cubic MgGd3O in Pm-3m was studied in r2SCAN (remark: the crystal is unstable), where its energy released on reaction with solid magnesium equals 0.33 eV per Mg atom.